| crystal | space group | functional | resistivity at 300 K (a) [μΩ cm] | resistivity at 300 K (c) [μΩ cm] |
|---|---|---|---|---|
| erbium nickel phosphide (ErNi2P2) | No. 139 | r2SCAN | 20 | 13 |
| ScMo2AlC2 | P63/mmc | r2SCAN | 77 | 97 |